Calculated properties

crystal  symmetry  method  result
Cd$_3$Hg$_2$Se$_3$Te$_2$  #8  HISS  cell volume 617.9 Å³; number of formula units Z 2; volume per atom 30.89 Å³
V3O4F2  Pmn21  r2SCAN+U  unit cell volume (Z = 2) 189.7 Å³
CaC$_2$-III  -  PET-MAD-S 1.6 (machine-learned potential)  cell volume (Z = 4) 197.6 Å³
Sr$_3$Nb$_2$O$_8$  #166  DFT (PBEsol)  unit cell volume (hexagonal axes) 602.6 Å³; number of atoms in the cell 39